DFT results

We ran r2SCAN on orthorhombic CaC$_{6}$ (space group Cmcm, no. 63) and found that its total spin moment is 0.00 μB/formula unit.
When tetragonal CaZn(CN)$_{4}$ (space group P4/nbm, no. 125) is calculated with r2SCAN, the total magnetic moment per formula unit is 0.00 μB.
When cubic Mn$_{3}$Pb (space group Pm$\bar{3}$m, no. 221) is calculated with MS-PBEl (remark: not the ground state), the total magnetic moment is 11.42 μB/formula unit.
When Ca2MoCu (space group Immm) is calculated with r2SCAN, the magnetic moment is 0.00 μB per formula unit.
When AgMnSe2 (space group R3m) is calculated with HSE06 (remark: not the ground state), the total magnetic moment is 4.0 μB per formula unit.
When Mg3H4F2 (space group C2/m) is calculated with HSE06, the total magnetic moment per formula unit is 0.00 μB.
When Ti3Cu4Al2 (space group P-3m1) is calculated with LDA (remark: other calculations of this phase find no net moment), the magnetic moment is 1.16 μB/formula unit.
We ran r2SCAN+rVV10 on Fe2Ru3CoAl6 (space group Amm2) (remark: another spin order may be lower) and found that its total spin moment per formula unit is 3.54 μB.
We ran r2SCAN on Fe2Co (space group C2/m) and found that its total magnetic moment per formula unit is 7.37 μB.
We ran r2SCAN+rVV10 on rhombohedral TlCd(NO$_{2}$)$_{3}$ (space group R3, no. 146) and found that its total spin moment is 0.00 μB/formula unit.
We ran mBJ on MgMnMo2O8 (space group P2) (remark: another spin order may be lower) and found that its magnetic moment per formula unit is 5.00 μB.
We ran r2SCAN on Fe2Zn5 (space group C2/m) and found that its total spin moment per formula unit is 5.06 μB.